First-principles data

YPbCsCl₆ in P312
functional: r2SCAN+rVV10
calculated band gap: 4.97 eV

Al₃InP₂Sb₂ in P3m1, neutral indium-on-phosphorus antisite (In(P)) (next to 3 Al and 1 In), 32-atom cell, chemical potentials of the pure elements
functional: PET-OMat-S (machine-learned potential)
defect formation energy: 2.40 eV

AlCdCuTe₃ in C222₁, temperature: 300
functional: r2SCAN
lattice thermal conductivity along c at 300 K by the Boltzmann equation in r2SCAN: 4.90 W/(m K)

AlYCa₂ in P4mm
functional: r2SCAN
energy of formation: -0.14 eV/atom